Ta4GaC3 (R-3m) by r2SCAN => cell volume V (hexagonal axes, 24 atoms) 306.7 Å³
Sc3Pt2 (R-3) by r2SCAN => cell volume V (hexagonal axes, Z = 9) 908.6 Å³
CaZnGe (P-6m2) by MACE-MPA-0 (machine-learned potential) => cell volume V 199.7 Å³, number of atoms in the cell 9, volume per atom 22.19 Å³
Ta5Zn (P-62m) by r²SCAN+SOC => cell volume V (6 atoms) 106.4 Å³
Sr2HfZrO6 (I4/m) by LDA => cell volume V 265.1 Å³, number of formula units Z 2
Au2RuSe3 (P21) by r²SCAN+rVV10 => cell volume V 496.8 Å³, number of atoms in the cell 24, volume per atom 20.70 Å³
Zr2S (P-3m1) by optB88-vdW => cell volume V 61.03 Å³, number of formula units Z 1
NbWRuCo5 (Pmm2) by PBEsol => cell volume V (Z = 1) 94.68 Å³
NiAuAgIn2 (P3m1) by PBEsol => cell volume V (Z = 1) 92.84 Å³
CsAuZnTe2 (Cmme) by PBEsol => cell volume V 666.5 Å³, number of atoms in the cell 20
AgSbS (C2/m) by HSE06 => cell volume V 305.8 Å³, number of atoms in the cell 12, volume per atom 25.49 Å³
SrY2Te4 (Pnma) by r²SCAN+rVV10 => cell volume V 955.1 Å³, number of formula units Z 4, volume per atom 34.11 Å³